Calculated properties

Task: estimate the r²SCAN result for SrTaGe3 in P63/mmc.
Answer: hull distance 46 meV per atom, E_coh per atom 4.71 eV/atom, density of states at the Fermi level 0.24 per eV per atom, band value of the electronic specific heat coefficient 2.85 mJ/(mol K²), crystallographic density D_x 7.67 g/cc and SOC-corrected formation energy -0.433 eV/atom

Task: estimate the r²SCAN result for Hf2PdAl8 in P4/mmm.
Answer: hull distance 44 meV per atom, E_coh per atom 4.60 eV/atom, density of states at the Fermi level 0.36 per eV per atom, band value of the electronic specific heat coefficient 9.2 mJ/(mol K²), crystallographic density D_x 6.07 g/cc and SOC-corrected formation energy -0.457 eV/atom

Task: estimate the r²SCAN result for MnFe2 in Cmcm.
Answer: hull distance 98 meV per atom, E_coh per atom 4.09 eV/atom, density of states at the Fermi level 0.30 per eV per atom, band value of the electronic specific heat coefficient 2.10 mJ/(mol K²) and crystallographic density D_x 7.20 g/cc

Q: What does r²SCAN give for Hf2CrIr in Fm-3m?
A: The hull distance is 132 meV per atom, the E_coh per atom is 6.31 eV/atom, the density of states at the Fermi level is 0.82 per eV per atom, the band value of the electronic specific heat coefficient is 7.68 mJ/(mol K²), the crystallographic density D_x is 14.81 g/cc and the SOC-corrected formation energy is -0.495 eV/atom.

Q: What does r²SCAN give for La4NiGa12 in Im-3m?
A: The hull distance is 137 meV per atom, the E_coh per atom is 3.76 eV/atom, the density of states at the Fermi level is 0.21 per eV per atom, the band value of the electronic specific heat coefficient is 8.5 mJ/(mol K²) and the crystallographic density D_x is 6.93 g/cc.

Task: estimate the r²SCAN result for La2Ir4Ga3Ge in P-4m2.
Answer: hull distance 27 meV per atom, E_coh per atom 5.69 eV/atom, density of states at the Fermi level 0.53 per eV per atom, band value of the electronic specific heat coefficient 12.5 mJ/(mol K²), crystallographic density D_x 11.66 g/cc and SOC-corrected formation energy -0.805 eV/atom

Q: What does r²SCAN give for Ba5Pd2Ga in I4/mcm?
A: The hull distance is 21 meV per atom, the E_coh per atom is 3.09 eV/atom, the density of states at the Fermi level is 0.59 per eV per atom, the band value of the electronic specific heat coefficient is 11.20 mJ/(mol K²) and the crystallographic density D_x is 5.45 g/cc.

Task: estimate the r²SCAN result for La2HfPt4Si3 in P-4m2.
Answer: hull distance 67 meV per atom, E_coh per atom 6.24 eV/atom, density of states at the Fermi level 0.55 per eV per atom, band value of the electronic specific heat coefficient 13.0 mJ/(mol K²), crystallographic density D_x 11.36 g/cc and SOC-corrected formation energy -1.142 eV/atom

Task: estimate the r²SCAN result for MgCo2Ga in P4/mmm.
Answer: hull distance 161 meV per atom, E_coh per atom 3.49 eV/atom, density of states at the Fermi level 0.45 per eV per atom, band value of the electronic specific heat coefficient 4.20 mJ/(mol K²) and crystallographic density D_x 6.72 g/cc

Task: estimate the r²SCAN result for EuPd2Si2 in I4/mmm.
Answer: hull distance 0.0 meV per atom, E_coh per atom 4.79 eV/atom, density of states at the Fermi level 0.76 per eV per atom, band value of the electronic specific heat coefficient 9.00 mJ/(mol K²) and crystallographic density D_x 7.86 g/cc

Task: estimate the r²SCAN result for Ba3RhAg in P21/m.
Answer: hull distance 38 meV per atom, E_coh per atom 3.09 eV/atom, density of states at the Fermi level 0.44 per eV per atom, band value of the electronic specific heat coefficient 5.20 mJ/(mol K²) and crystallographic density D_x 5.18 g/cc

Task: estimate the r²SCAN result for SrAg3In in Imma.
Answer: hull distance 86 meV per atom, E_coh per atom 2.77 eV/atom, density of states at the Fermi level 0.54 per eV per atom, band value of the electronic specific heat coefficient 6.35 mJ/(mol K²) and crystallographic density D_x 7.20 g/cc

Task: estimate the r²SCAN result for YPd4Sn in C2/m.
Answer: hull distance 94 meV per atom, E_coh per atom 4.64 eV/atom, density of states at the Fermi level 0.37 per eV per atom, band value of the electronic specific heat coefficient 5.22 mJ/(mol K²), crystallographic density D_x 9.91 g/cc and SOC-corrected formation energy -0.672 eV/atom

Task: estimate the r²SCAN result for Y2IrSi2 in P4/mbm.
Answer: hull distance 33 meV per atom, E_coh per atom 5.95 eV/atom, density of states at the Fermi level 0.49 per eV per atom, band value of the electronic specific heat coefficient 5.70 mJ/(mol K²), crystallographic density D_x 7.49 g/cc and SOC-corrected formation energy -1.008 eV/atom

Q: What does r2SCAN+rVV10 give for Sr2LaAl2Sb4 in C2/m?
A: The hull distance is 99 meV per atom, the E_coh per atom is 3.83 eV/atom, the density of states at the Fermi level is 0.40 per eV per atom, the band value of the electronic specific heat coefficient is 8.46 mJ/(mol K²), the crystallographic density D_x is 5.10 g/cc and the SOC-corrected formation energy is -0.852 eV/atom.

Task: estimate the r²SCAN result for Sc3Rh2Sn in P4/mmm.
Answer: hull distance 63 meV per atom, E_coh per atom 5.26 eV/atom, density of states at the Fermi level 0.38 per eV per atom, band value of the electronic specific heat coefficient 5.40 mJ/(mol K²), crystallographic density D_x 6.81 g/cc and SOC-corrected formation energy -0.890 eV/atom

Task: estimate the r²SCAN result for Y2Zn3 in Immm.
Answer: hull distance 75 meV per atom, E_coh per atom 2.88 eV/atom, density of states at the Fermi level 0.78 per eV per atom, band value of the electronic specific heat coefficient 9.20 mJ/(mol K²) and crystallographic density D_x 5.90 g/cc

Task: estimate the r2SCAN+rVV10 result for Ba3O in Cmme.
Answer: hull distance 37 meV per atom, E_coh per atom 3.76 eV/atom, density of states at the Fermi level 0.83 per eV per atom, band value of the electronic specific heat coefficient 7.84 mJ/(mol K²) and crystallographic density D_x 3.30 g/cc

Task: estimate the r²SCAN result for CeSc3Ru3 in R3m.
Answer: hull distance 4 meV per atom, E_coh per atom 5.53 eV/atom, density of states at the Fermi level 0.46 per eV per atom, band value of the electronic specific heat coefficient 7.63 mJ/(mol K²) and crystallographic density D_x 7.22 g/cc

Q: What does r²SCAN give for UZrS3 in Pnma?
A: The hull distance is 59 meV per atom, the E_coh per atom is 5.85 eV/atom, the density of states at the Fermi level is 0.38 per eV per atom, the band value of the electronic specific heat coefficient is 4.45 mJ/(mol K²), the crystallographic density D_x is 6.94 g/cc and the SOC-corrected formation energy is -1.833 eV/atom.

Task: estimate the r²SCAN result for ScTi2GaC in P4/mmm.
Answer: hull distance 72 meV per atom, E_coh per atom 5.47 eV/atom, density of states at the Fermi level 0.56 per eV per atom, band value of the electronic specific heat coefficient 6.60 mJ/(mol K²) and crystallographic density D_x 4.82 g/cc

Q: What does r²SCAN give for ZrPd2Pt5 in I4/mmm?
A: The hull distance is 0.0 meV per atom, the E_coh per atom is 5.88 eV/atom, the density of states at the Fermi level is 1.07 per eV per atom, the band value of the electronic specific heat coefficient is 20.24 mJ/(mol K²), the crystallographic density D_x is 16.88 g/cc and the SOC-corrected formation energy is -0.572 eV/atom.

Q: What does r²SCAN give for VCo10B3 in Fm-3m?
A: The hull distance is 73 meV per atom, the E_coh per atom is 5.18 eV/atom, the density of states at the Fermi level is 0.46 per eV per atom, the band value of the electronic specific heat coefficient is 15.3 mJ/(mol K²) and the crystallographic density D_x is 8.15 g/cc.

Task: estimate the r²SCAN result for Sr3Pd7B2 in R-3m.
Answer: hull distance 3 meV per atom, E_coh per atom 4.48 eV/atom, density of states at the Fermi level 0.21 per eV per atom, band value of the electronic specific heat coefficient 6.0 mJ/(mol K²) and crystallographic density D_x 8.09 g/cc

Q: What does r²SCAN give for Sc2Rh5InSi2 in P4/mbm?
A: The hull distance is 4 meV per atom, the E_coh per atom is 5.70 eV/atom, the density of states at the Fermi level is 0.36 per eV per atom, the band value of the electronic specific heat coefficient is 8.4 mJ/(mol K²) and the crystallographic density D_x is 8.27 g/cc.

Q: What does r²SCAN give for Rh2GaAs in P21/c?
A: The hull distance is 61 meV per atom, the E_coh per atom is 4.72 eV/atom, the density of states at the Fermi level is 0.41 per eV per atom, the band value of the electronic specific heat coefficient is 3.88 mJ/(mol K²) and the crystallographic density D_x is 9.49 g/cc.

Task: estimate the r²SCAN result for MnPd4Al5 in P4/mmm.
Answer: hull distance 40 meV per atom, E_coh per atom 4.53 eV/atom, density of states at the Fermi level 0.34 per eV per atom, band value of the electronic specific heat coefficient 8.1 mJ/(mol K²) and crystallographic density D_x 7.20 g/cc

Task: estimate the r2SCAN+U result for CaBi4Cu3O12 in Im-3.
Answer: hull distance 100 meV per atom, density of states at the Fermi level 0.13 per eV per atom, band value of the electronic specific heat coefficient 6.2 mJ/(mol K²), crystallographic density D_x 7.91 g/cc and SOC-corrected formation energy -1.119 eV/atom

Task: estimate the r²SCAN result for Ca16Mg3Sn13 in Amm2.
Answer: hull distance 19 meV per atom, E_coh per atom 3.23 eV/atom, density of states at the Fermi level 0.33 per eV per atom, band value of the electronic specific heat coefficient 24.6 mJ/(mol K²), crystallographic density D_x 4.10 g/cc and SOC-corrected formation energy -0.710 eV/atom

Task: estimate the r²SCAN result for Ca2Ni4Ga3Si in P-4m2.
Answer: hull distance 69 meV per atom, E_coh per atom 4.07 eV/atom, density of states at the Fermi level 0.54 per eV per atom, band value of the electronic specific heat coefficient 12.8 mJ/(mol K²) and crystallographic density D_x 5.72 g/cc

Task: estimate the r²SCAN result for ScMg4Zn5 in P4/mmm.
Answer: hull distance 61 meV per atom, E_coh per atom 1.97 eV/atom, density of states at the Fermi level 0.36 per eV per atom, band value of the electronic specific heat coefficient 8.6 mJ/(mol K²) and crystallographic density D_x 4.44 g/cc

Q: What does r²SCAN give for DyIrSi in Pnma (remark: 4f levels left out)?
A: The hull distance is 0.0 meV per atom, the density of states at the Fermi level is 0.34 per eV per atom, the band value of the electronic specific heat coefficient is 2.43 mJ/(mol K²), the crystallographic density D_x is 11.92 g/cc and the SOC-corrected formation energy is -1.160 eV/atom.